RhLi2F6 in P42/mnm; r2SCAN; total spin moment: 1.00 μB per formula unit
Ce2CsSe6 in Immm; r2SCAN+rVV10; total magnetic moment per formula unit: 0.00 μB